First-principles data

## Sr3P4 (Fdd2, No. 43), electrons
HSE06 + SOC results
Seebeck coefficient at 900 K (doping 1e+18 per cm³): -693 μV/K
Seebeck coefficient at 900 K (doping 1e+19 per cm³): -495 μV/K
Seebeck coefficient at 900 K (doping 1e+20 per cm³): -299 μV/K
Seebeck coefficient at 900 K (doping 1e+21 per cm³): -113 μV/K

## Cu2In2TeS3 (C2, No. 5), electrons
r²SCAN + SOC results
remark: The undoped crystal's own electrons and holes change the coefficient by 10 μV/K or more up to 10¹⁸ per cm³ at 600 K and up to 10¹⁹ at 900 K, and the second set's often at heavier doping and lower temperature too. Those values hang on the gap, and on giving electrons and holes the same relaxation time. r2SCAN usually makes a gap too narrow. HSE06 gives these bands a gap of 1.01 eV
Seebeck coefficient at 900 K (doping 1e+18 per cm³): -141 μV/K
Seebeck coefficient at 900 K (doping 1e+19 per cm³): -152 μV/K
Seebeck coefficient at 900 K (doping 1e+20 per cm³): -76 μV/K

## ZnPd2PtO6 (Cmmm), electrons
r²SCAN + SOC results
remark: The undoped crystal's own electrons and holes change the coefficient by 10 μV/K or more up to 10²⁰ per cm³ at 300 K, up to 10²¹ at 600 K and up to 10²¹ at 900 K, and the second set's often at heavier doping and lower temperature too. Those values, of which some even have their sign reversed, hang on the overlap, and on giving electrons and holes the same relaxation time. r2SCAN can close a real gap
Seebeck coefficient at 900 K (doping 1e+18 per cm³): 69 μV/K
Seebeck coefficient at 900 K (doping 1e+19 per cm³): 68 μV/K
Seebeck coefficient at 900 K (doping 1e+20 per cm³): 59 μV/K
Seebeck coefficient at 900 K (doping 1e+21 per cm³): -38 μV/K

## monazite-type LaAsO4, holes
r²SCAN + SOC results
Seebeck coefficient at 900 K (doping 1e+18 per cm³): 828 μV/K
Seebeck coefficient at 900 K (doping 1e+19 per cm³): 630 μV/K
Seebeck coefficient at 900 K (doping 1e+20 per cm³): 432 μV/K
Seebeck coefficient at 900 K (doping 1e+21 per cm³): 241 μV/K

## GeSbTe3 (R-3, No. 148), holes
r²SCAN + SOC results
remark: The undoped crystal's own electrons and holes change the coefficient by 10 μV/K or more up to 10¹⁸ per cm³ at 300 K, up to 10¹⁹ at 600 K and up to 10²⁰ at 900 K, and the second set's often at heavier doping and lower temperature too. Those values, of which some even have their sign reversed, hang on the gap, and on giving electrons and holes the same relaxation time. r2SCAN usually makes a gap too narrow. HSE06 gives these bands a gap of 0.34 eV
Seebeck coefficient at 900 K (doping 1e+18 per cm³): -46 μV/K
Seebeck coefficient at 900 K (doping 1e+19 per cm³): 87 μV/K
Seebeck coefficient at 900 K (doping 1e+20 per cm³): 235 μV/K
Seebeck coefficient at 900 K (doping 1e+21 per cm³): 79 μV/K

## Sb2Te3 (C2/m, No. 12), electrons
HSE06 + SOC results
Seebeck coefficient at 900 K (doping 1e+18 per cm³): -81 μV/K
Seebeck coefficient at 900 K (doping 1e+19 per cm³): -240 μV/K
Seebeck coefficient at 900 K (doping 1e+20 per cm³): -176 μV/K
Seebeck coefficient at 900 K (doping 1e+21 per cm³): -61 μV/K

## Pb2Sb2O7 (Ima2), holes
r²SCAN + SOC results
Seebeck coefficient at 900 K (doping 1e+18 per cm³): 811 μV/K
Seebeck coefficient at 900 K (doping 1e+19 per cm³): 612 μV/K
Seebeck coefficient at 900 K (doping 1e+20 per cm³): 414 μV/K
Seebeck coefficient at 900 K (doping 1e+21 per cm³): 216 μV/K

## Cs3ReO5 (Cmcm, No. 63), holes
r²SCAN + SOC results
remark: The holes are so heavy that they may hop rather than move in bands, which the calculation assumes
Seebeck coefficient at 900 K (doping 1e+18 per cm³): 852 μV/K
Seebeck coefficient at 900 K (doping 1e+19 per cm³): 653 μV/K
Seebeck coefficient at 900 K (doping 1e+20 per cm³): 455 μV/K
Seebeck coefficient at 900 K (doping 1e+21 per cm³): 254 μV/K

## rhombohedral YOF (R-3m), holes
r²SCAN + SOC results
Seebeck coefficient at 900 K (doping 1e+18 per cm³): 826 μV/K
Seebeck coefficient at 900 K (doping 1e+19 per cm³): 627 μV/K
Seebeck coefficient at 900 K (doping 1e+20 per cm³): 429 μV/K
Seebeck coefficient at 900 K (doping 1e+21 per cm³): 232 μV/K

## La2SiO5 (P21/c, No. 14), holes
HSE06 + SOC results
Seebeck coefficient at 900 K (doping 1e+18 per cm³): 756 μV/K
Seebeck coefficient at 900 K (doping 1e+19 per cm³): 558 μV/K
Seebeck coefficient at 900 K (doping 1e+20 per cm³): 361 μV/K
Seebeck coefficient at 900 K (doping 1e+21 per cm³): 171 μV/K

## AgTaTeO6 (P-31c, No. 163), electrons
HSE06 + SOC results
Seebeck coefficient at 900 K (doping 1e+18 per cm³): -654 μV/K
Seebeck coefficient at 900 K (doping 1e+19 per cm³): -456 μV/K
Seebeck coefficient at 900 K (doping 1e+20 per cm³): -259 μV/K
Seebeck coefficient at 900 K (doping 1e+21 per cm³): -75 μV/K

## Er2NiAs2 (P63/mmc), holes
DFT-HSE06 results
Seebeck coefficient at 900 K (doping 1e+18 per cm³): -26 μV/K
Seebeck coefficient at 900 K (doping 1e+19 per cm³): -26 μV/K
Seebeck coefficient at 900 K (doping 1e+20 per cm³): -24 μV/K
Seebeck coefficient at 900 K (doping 1e+21 per cm³): -1 μV/K